compound	symmetry	functional	result
NbCuI6	P1, #1	HSE06	theoretical bandgap 0.76 eV
ZnTeO4	P2/c, #13	PBEsol	average electron effective mass 0.22 m_0